First-principles data

tetragonal ZrMoN (space group P4/nmm, tetragonal) by r2SCAN => cell volume (6 atoms) 80.76 Å³, volume per atom 13.46 Å³
NbWMo6 (space group P4/mmm) by PBEsol => cell volume 125.0 Å³, number of atoms in the cell 8, volume per atom 15.63 Å³
orthorhombic KAu₂ (space group Imma, orthorhombic) by HISS => cell volume 313.0 Å³, number of atoms in the cell 12, volume per atom 26.09 Å³
monoclinic VFeGe (space group C2/m, monoclinic) by r2SCAN => cell volume (12 atoms) 155.2 Å³, volume per atom 12.93 Å³
tetragonal OsSe₂ (space group P4₂/mnm, tetragonal) by PW91 => cell volume 125.6 Å³, number of atoms in the cell 6
rhombohedral Al₄Ga₃Sb₅As₂ (space group R3m, rhombohedral) by PET-OMat-S (machine-learned potential) => cell volume (hexagonal axes, Z = 3) 1194 Å³
hexagonal WC by OFR2 => cell volume (Z = 1) 20.86 Å³
rhombohedral GeSi₂N₄ (space group R3̄, rhombohedral) by r2SCAN => cell volume (hexagonal axes) 1389 Å³, number of atoms in the cell 126
monoclinic Cu₂Cr₂O₇ (space group C2/c, monoclinic) by r²SCAN+U => cell volume (Z = 4) 555.7 Å³, volume per atom 12.63 Å³
tetragonal Ti₂NbIn (space group P4/mmm, tetragonal) by r2SCAN => cell volume (Z = 1) 73.17 Å³
orthorhombic PbSiGeC (space group I2₁2₁2₁, orthorhombic) by PET-OMat-S (machine-learned potential) => cell volume (16 atoms) 315.2 Å³
Ca3Co2Ge7 (space group Cmmm) by r2SCAN => cell volume 447.4 Å³, number of atoms in the cell 24, volume per atom 18.64 Å³
tetragonal CuInOTe (space group P4/nmm, tetragonal) by PBEsol => cell volume 142.4 Å³, number of atoms in the cell 8
orthorhombic KTaB₂O₆ (space group Pmn2₁, orthorhombic) by r2SCAN => cell volume 269.8 Å³, number of formula units Z 2
rhombohedral Ba₂CoSi (space group R3m, rhombohedral) by vdW-DF-cx => cell volume (hexagonal axes, 12 atoms) 366.7 Å³
trigonal K₂AuCl₃ (space group P3̄m1, trigonal) by SevenNet-l3i5 (machine-learned potential) => cell volume 167.1 Å³, number of formula units Z 1, volume per atom 27.84 Å³
CsCl-type PbTe by MACE-MPA-0 (machine-learned potential) => cell volume 63.99 Å³, number of formula units Z 1
monoclinic Hf₃MoSSe₅Te₂ (space group Pm, monoclinic) by r²SCAN+rVV10 => cell volume (Z = 1) 297.7 Å³, volume per atom 24.81 Å³
trigonal PbSi₄C₃Ge₂ (space group P3m1, trigonal) by LDA => cell volume 144.0 Å³, number of atoms in the cell 10
trigonal GaAlN₂ (space group P3m1, trigonal) by LDA => cell volume (4 atoms) 42.40 Å³
orthorhombic Ti₂PtAl₃ (space group Cmmm, orthorhombic) by PET-OMat-S (machine-learned potential) => cell volume 186.8 Å³, number of atoms in the cell 12
cubic Y₃InO (space group Pm3̄m, cubic) by LDA => cell volume (Z = 1) 101.6 Å³, volume per atom 20.33 Å³
trigonal NaHgScBr₆ (space group P3̄1c, trigonal) by r²SCAN+rVV10 => cell volume 531.7 Å³, number of formula units Z 2, volume per atom 29.54 Å³
NbMn4Mg (space group F-43m) by HSE06 => cell volume 436.0 Å³, number of formula units Z 4, volume per atom 18.17 Å³
hexagonal Ac₃Ge (space group P6₃/mmc, hexagonal) by PET-OMat-S (machine-learned potential) => cell volume 280.8 Å³, number of formula units Z 2
wurtzite-stannite Ag₂HgGeS₄ by r2SCAN => cell volume 370.1 Å³, number of atoms in the cell 16
orthorhombic MoTc₃Al₂B₄ (space group Pmm2, orthorhombic) by r2SCAN => cell volume (Z = 1) 109.1 Å³
Mg2Rh5GaSi2 (space group P4/mbm) by r2SCAN => cell volume 290.8 Å³, number of formula units Z 2
LaNi2B6 (space group Immm) by r2SCAN => cell volume 170.1 Å³, number of formula units Z 2
phi-AgIn₂ by BEEF-vdW => cell volume 294.7 Å³, number of formula units Z 4, volume per atom 24.56 Å³
Ti8MnFe5Pd2 (space group I4/mmm) by SevenNet-0 (machine-learned potential) => cell volume (Z = 2) 438.4 Å³
monoclinic Mg₃ZnGe₈O₂₀ (space group Pm, monoclinic) by MACE-MPA-0 (machine-learned potential) => cell volume (32 atoms) 334.4 Å³